DFT results

Crystal	Theory	Remark	Result
amorphous Si0.52Y0.4B0.08O0.687N0.715	r²SCAN with HSE06's shift	a learned potential made the glass	calculated optical band gap (Tauc) 4.272 eV; optical constant n at 633 nm 1.990
amorphous (SiO2)0.81(B2O3)0.119(Al2O3)0.071	r²SCAN with HSE06's shift	a learned potential made the glass	calculated optical band gap (Tauc) 7.535 eV; optical constant n at 633 nm 1.460
amorphous (HfO2)0.54(SrO)0.46	r²SCAN with HSE06's shift	a learned potential made the glass	calculated optical band gap (Tauc) 5.375 eV; optical constant n at 633 nm 1.897
amorphous (HfO2)0.93(Y2O3)0.07	r²SCAN with HSE06's shift	a learned potential made the glass	calculated optical band gap (Tauc) 5.485 eV; optical constant n at 633 nm 2.095
amorphous Ga6Ge14As18Se62	r²SCAN with HSE06's shift	a learned potential made the glass; this method failed a lab check: Tauc gap, between like materials	calculated optical band gap (Tauc) 1.650 eV
amorphous (SnO2)0.713(Ga2O3)0.149(WO3)0.138	r²SCAN with HSE06's shift	a learned potential made the glass	calculated optical band gap (Tauc) 3.208 eV; optical constant n at 633 nm 2.001
amorphous (SiO2)0.942(Na2O)0.058	r²SCAN with HSE06's shift	a learned potential made the glass	calculated optical band gap (Tauc) 7.165 eV; optical constant n at 633 nm 1.480
amorphous Ge31Sb23As8Te38	r²SCAN with HSE06's shift	a learned potential made the glass; this method failed a lab check: Tauc gap, between like materials	calculated optical band gap (Tauc) 0.341 eV